DFT results

Ca2SnO4 (Pbam) by HSE => calculated band gap 4.50 eV [experiment: band gap 5.05 eV]
PtCu (Cmcm) by GGA-PBEsol => calculated band gap 0.00 eV
NaBaAgSnSe4 (I-4) by HSE => calculated band gap 1.67 eV
calcite-type GaBO3 (R-3c) by HSE => calculated band gap 6.26 eV